Computed values

WSnTe3Se [#12]; DFT (PBEsol); unit-cell volume: 723.0 Å³; number of atoms in the cell: 24; volume per atom: 30.13 Å³
MgCdHf2Pt3 [#6]; PET-MAD-S 1.6 (machine-learned potential); unit cell volume: 263.2 Å³; number of formula units Z: 2
ScRh3 [Pm-3m]; DFT-LDA; unit-cell volume (4 atoms): 56.63 Å³
Sr2SBr2 [#12]; r2SCAN+D3(BJ); unit cell volume (10 atoms): 325.5 Å³
cubic BaTiO3 [Pm-3m]; WC; unit cell volume: 62.84 Å³; number of atoms in the cell: 5; volume per atom: 12.57 Å³
CsPr2Ag3Te5 [Cmcm]; r2SCAN+rVV10; volume of the unit cell: 1417 Å³; number of atoms in the cell: 44
K2MgZnF6 [Fm-3m]; DFT (r2SCAN); unit-cell volume: 517.1 Å³; number of formula units Z: 4; volume per atom: 12.93 Å³
Mo7C2 [P21/c]; DFT (r2SCAN); unit cell volume: 974.9 Å³; number of formula units Z: 8
HfGeSi4P8 [#82]; MACE-MPA-0 (machine-learned potential); cell volume V (28 atoms): 536.3 Å³; volume per atom: 19.15 Å³
NaTmPb2 [I4/mmm]; DFT (r2SCAN); unit cell volume (8 atoms): 214.0 Å³
ordered Hf0.5Zr0.5Mo2 [#216]; DFT (PBE); unit cell volume (24 atoms): 439.4 Å³; volume per atom: 18.31 Å³
Sc3Au3Sb4 [#220]; DFT (r2SCAN); conventional cell volume (Z = 4): 894.0 Å³
K2Ga2IBr5 [#1]; DFT (r2SCAN); unit cell volume: 348.2 Å³; number of formula units Z: 1
TaZrN [P4/nmm]; DFT (r2SCAN); unit cell volume: 88.86 Å³; number of formula units Z: 2
Ir2In2B [#71]; hybrid DFT (HSE06); unit cell volume (10 atoms): 157.9 Å³
calcite-type SrCO3 [R-3c]; hybrid DFT (HSE06); cell volume (hexagonal axes, 30 atoms): 434.7 Å³
Mg2SnGeO6 [#8]; DFT (PBEsol); volume of the unit cell: 237.3 Å³; number of atoms in the cell: 20
Sc2In2Ga3N7 [Cm]; hybrid DFT (HSE06); volume of the conventional unit cell: 306.2 Å³; number of formula units Z: 2
ScZn3AlO6 [#160]; rigid-ion Morse (force field); unit cell volume (hexagonal axes, 33 atoms): 363.3 Å³
KInS [#11]; PET-OMat-S+D3(BJ) (machine-learned potential); unit cell volume (6 atoms): 177.4 Å³
tetragonal barium iron arsenide; DFT (r2SCAN) (remark: doubtful: a missing or small moment may come from starting with too little spin, or none); unit-cell volume (Z = 2): 194.9 Å³
BeCdZn2Se4 [#8]; DFT (r2SCAN); unit-cell volume (Z = 2): 362.6 Å³
LaLuCu2O2Te2 [#99]; MACE-MPA-0+D3(BJ) (machine-learned potential); cell volume: 149.0 Å³; number of formula units Z: 1
rock-salt tin monoarsenide; WC; conventional cell volume: 192.2 Å³; number of formula units Z: 4